Simulation summary

Within PBEsol+DMFT, La2Ru2SnSi (P4mm) is found to have an electronic heat capacity coefficient γ of 10.704 mJ/(mol K²).

Zr3Ru2Pt (P4/mmm) was studied in DFT (r2SCAN), where its energy above hull equals 100 meV/atom, its cohesive energy equals 6.67 eV/atom, its states at Fermi level equals 0.64 per eV per atom, its unenhanced Sommerfeld coefficient equals 9.00 mJ/(mol K²), its density equals 10.45 g/cm³ and its formation energy with spin-orbit coupling equals -0.775 eV/atom.

Within PBEsol+DMFT, LaNiO2 (P4/mmm) is found to have an electronic heat capacity coefficient γ of 30.760 mJ/(mol K²).

Mo2RhPt5 (Amm2) was studied in DFT (r2SCAN), where its energy above hull equals 69 meV/atom, its cohesive energy equals 5.89 eV/atom, its states at Fermi level equals 0.66 per eV per atom, its unenhanced Sommerfeld coefficient equals 12.40 mJ/(mol K²), its density equals 17.52 g/cm³ and its formation energy with spin-orbit coupling equals -0.246 eV/atom.

LaCu3O4 (Pm-3n) was studied in DFT (r2SCAN), where its vibrational entropy (50 K) equals 12.8 J/(mol K), its vibrational entropy (100 K) equals 52.0 J/(mol K), its vibrational entropy (200 K) equals 133.6 J/(mol K), its vibrational entropy (298 K) equals 197.6 J/(mol K), its vibrational entropy (600 K) equals 325.6 J/(mol K) and its vibrational entropy (1000 K) equals 425.6 J/(mol K).

Within PBEsol+DMFT, NbAl6 (C2/m) (-1.6% uniaxial strain along [001]) is found to have an electronic heat capacity coefficient γ of 8.253 mJ/(mol K²).

Sc5Rh4Ag (P4/mmm) was studied in DFT (r2SCAN), where its energy above hull equals 0.0 meV/atom, its cohesive energy equals 5.39 eV/atom, its states at Fermi level equals 0.38 per eV per atom, its unenhanced Sommerfeld coefficient equals 9.1 mJ/(mol K²) and its density equals 7.17 g/cm³.

Ni2N (P4/mmm) was studied in r2SCAN, harmonic, at constant volume, where its harmonic heat capacity at 298 K by r2SCAN equals 61.2 J/(mol K).

TiTaNb (P3m1) was studied in PBEsol+DMFT, where its electronic heat capacity coefficient γ equals 11.316 mJ/(mol K²).

Within DFT (r2SCAN), Y2Ni2Sn (Immm) is found to have an energy above hull of 19 meV/atom, a cohesive energy of 4.75 eV/atom, a states at Fermi level of 0.67 per eV per atom, an unenhanced Sommerfeld coefficient of 7.90 mJ/(mol K²), a density of 6.93 g/cm³ and a formation energy with spin-orbit coupling of -0.586 eV/atom.

Within PBEsol+DMFT, ZrNbN2 (Pmma) is found to have an electronic heat capacity coefficient γ of 4.112 mJ/(mol K²).

Ti4GaC2 (Cmcm) was studied in r2SCAN, harmonic, where its ratio of the lowest phonon gap's upper edge to its lower (1 if there is no gap) by r2SCAN equals 1.31, its zero-point energy by r2SCAN equals 62.5 meV per atom and its vibrational entropy at 298 K by r2SCAN equals 133.0 J/(mol K).